Calculated properties

Formula  Symmetry  Theory  Static dielectric constant
Se2S  C2  r2SCAN and r2SCAN+rVV10  9